Q: What does r2SCAN give for tetragonal Ag6CuSe4 (silver copper selenide) (#121)?
A: The DOS at EF is 0.30 per eV per atom.

Task: estimate the r2SCAN+rVV10 result for monoclinic Ca5PuTe6 (calcium plutonium telluride) (#12).
Answer: DOS at EF 0.38 per eV per atom

Task: estimate the r2SCAN result for tetragonal LaRuAs2 (lanthanum ruthenium arsenide) (#139).
Answer: DOS at EF 0.33 per eV per atom

Task: estimate the r2SCAN result for ScMo2Al (F-43m).
Answer: DOS at EF 0.044 per eV per atom

Task: estimate the r2SCAN result for Fe2Co2Ni5 (C2/m).
Answer: DOS at EF 0.76 per eV per atom

Task: estimate the r2SCAN result for orthorhombic AgAu5Ga2 intermetallic (#71).
Answer: DOS at EF 0.31 per eV per atom

Task: estimate the r2SCAN result for tetragonal Li4Ir2GaSi (lithium iridium gallium silicide) (#115).
Answer: DOS at EF 0.28 per eV per atom

Task: estimate the r2SCAN result for orthorhombic YZnGa intermetallic (#44).
Answer: DOS at EF 0.57 per eV per atom

Q: What does r2SCAN give for monoclinic La3Zn4In7 intermetallic (#12)?
A: The DOS at EF is 0.40 per eV per atom.

Task: estimate the r2SCAN result for tetragonal Ba2MgPt4Ge3 (barium magnesium platinum germanide) (#115).
Answer: DOS at EF 0.59 per eV per atom

Q: What does r2SCAN give for monoclinic Sr3Ag4Sn7 intermetallic (#12)?
A: The DOS at EF is 0.35 per eV per atom.

Q: What does r2SCAN give for Y2V4Zn3N3 (C2/c)?
A: The DOS at EF is 0.37 per eV per atom.